With r²SCAN, we obtain for BaCa2YPd in P4/mmm, #123 a quadrupole coupling size (Pd) of 242 MHz and a highest NQR line (Pd) of 72.6 MHz.
Calculations on RbCrF6 in R-3, #148 with r2SCAN+U yield a quadrupole coupling size (Cr) of 45.4 MHz, a highest NQR line (Cr) of 22.7 MHz, a field gradient Vzz (F) of 9.67 ×10²¹ V/m² and a field gradient's asymmetry (F) of 0.47.
With r²SCAN, we obtain for GaVO4 in Pnc2 a quadrupole coupling size (V) of 8.07 MHz and a highest NQR line (V) of 1.55 MHz.
Calculations on CsLaHgTe3 in Cmcm with r2SCAN+rVV10 yield a quadrupole coupling size (La) of 21.4 MHz and a highest NQR line (La) of 4.57 MHz.
Calculations on La2Co2Al2C in C2/m, #12 with r²SCAN yield a quadrupole coupling size (Co) of 38.4 MHz, a highest NQR line (Co) of 7.88 MHz, a field gradient Vzz (Al) of -2.08 ×10²¹ V/m², a field gradient's asymmetry (Al) of 0.91, a quadrupole coupling size (Al) of 7.39 MHz and a highest NQR line (Al) of 1.98 MHz.
Calculations on Sr(AsF6)2 in I-42d, #122 with r²SCAN yield a quadrupole coupling size (As) of 44.9 MHz and a highest NQR line (As) of 22.5 MHz.
With r²SCAN, we obtain for Cu6GaGe in P-6m2, #187 a quadrupole coupling size (Ge) of 5.17 MHz and a highest NQR line (Ge) of 0.861 MHz.
With r²SCAN, we obtain for CuMn2GeS4 in I-42m, #121 a quadrupole coupling size (Mn) of 4.31 MHz, a highest NQR line (Mn) of 1.29 MHz, a field gradient Vzz (Ge) of -0.14 ×10²¹ V/m², a field gradient's asymmetry (Ge) of 0.00, a quadrupole coupling size (Ge) of 0.667 MHz and a highest NQR line (Ge) of 0.111 MHz.
Calculations on La2Rh4PdSb3 in P-4m2, #115 with r²SCAN yield a quadrupole coupling size (Pd) of 17.7 MHz and a highest NQR line (Pd) of 5.32 MHz.
With r²SCAN, we obtain for BaSr2ZrO5 in Immm, #71 a quadrupole coupling size (Sr) of 54.6 MHz, a highest NQR line (Sr) of 8.57 MHz, a field gradient Vzz (Zr) of 5.09 ×10²¹ V/m², a field gradient's asymmetry (Zr) of 0.93, a quadrupole coupling size (Zr) of 21.7 MHz and a highest NQR line (Zr) of 5.79 MHz.
With r²SCAN, we obtain for SrMgCu10 in Pmmm, #47 a quadrupole coupling size (Mg) of 8.32 MHz and a highest NQR line (Mg) of 2.49 MHz.
Calculations on BiCrSnO6 in P42nm with r2SCAN+U yield a quadrupole coupling size (Cr) of 4.55 MHz, a highest NQR line (Cr) of 2.34 MHz, a field gradient Vzz (Sn) of -6.09 ×10²¹ V/m² and a field gradient's asymmetry (Sn) of 0.93.